Calculated properties

compound & symmetry & system & functional & remark & result \\
\hline
tetragonal CrPdPt2 & P4/mmm & - & DFT (r2SCAN) & - & incompressibility 209 GPa \\
BaPtZn4 & Pmma & - & DFT (r2SCAN) & - & L* (CIELAB colour) 79; color coordinate a* 6; colour coordinate b* 2; C* value in CIELAB color space 7 \\
orthorhombic Sr3ScP3 & Pnma & T = 300 K & r²SCAN+rVV10 & - & median speed of heat-carrying phonons along the highest-κ direction 1.7 km s⁻¹; median relaxation time τ of the heat carriers in the direction of maximum thermal conductivity 7.0 ps \\
monoclinic AuNpI5 & C2/c & - & r²SCAN+rVV10 & - & magnetization M 0.00 μB per atom \\
CsSrBi & P4/nmm & at 2 GPa & DFT (PBEsol) & - & electron effective mass m* 0.17 m0 \\
tetragonal AgSe3 & I4/mmm & - & DFT (r2SCAN) & - & bare intraband plasma frequency ħω_p 6.21 eV; minimum Drude plasma frequency over polarization directions 2.35 eV; lowest-energy plasmon 18.69 eV; plasmonic quality factor −ε_1/ε_2 at 633 nm 0.35; solar absorptivity of the opaque material 20 % \\
monoclinic C6H11NO2 & P2_1/c & - & r²SCAN+rVV10 & - & average Bader volume of C 7.5 Å3; average Bader volume of H 5.5 Å3; average Bader volume of O 16.9 Å3; average Bader volume of N 13.1 Å3 \\
tetragonal Y3MgIr2 & P4/mmm & - & DFT (r2SCAN) & - & DOS at E_F with SOC 0.50 per eV per atom; cohesive energy with SOC 5.08 eV atom⁻¹ \\
tetragonal Zr6C2O & P4_2/mnm & - & DFT-LDA & - & near-Fermi-level density of states (DOS, window half-width ≈ 0.4 eV) 0.609 states/eV per atom \\
cubic Cr3Ge & Pm-3m & - & DFT (PBEsol) & - & cell volume per atom 11.8 A^3/atom \\
AgAlCr4Se8 & F-43m & - & DFT (r2SCAN) & - & E_hull 0.0 meV atom⁻¹; atomisation energy per atom 3.72 eV atom⁻¹; theoretical density 5.38 g/cm3 \\
cubic RhRu7 & Fm-3m & - & DFT-LDA & - & near-Fermi-level density of states (DOS, window half-width ≈ 0.2 eV) 1.018 states/eV per atom \\
C15 NaPt2 & - & - & DFT (r2SCAN) & - & EFG tensor eigenvalue V_zz for Na 0.00 ×10²¹ V/m² \\
Mo substituting for Ti at the TiSi(101)/Si(001) interface & - & at a coverage of 1.69 × 10¹⁴ atoms cm⁻² & hybrid DFT (HSE06) & an idealized interface; the same calculation in r2SCAN failed its lab check & interface segregation energy with respect to a bulk-like site in TiSi -0.17 eV; electron Schottky barrier height shift, doped minus undoped -0.08 eV \\
monoclinic CaMgAmNbO6 & Pc & - & DFT (r2SCAN) & - & unsigned on-site spin magnetic moment (Am, w/ SOC) 5.19 μ_B; total spin moment (SOC included) 5.84 μB per formula unit \\
hexagonal Hf3Pb2B4 & P-6m2 & - & DFT (PBEsol) & - & incompressibility 96 GPa \\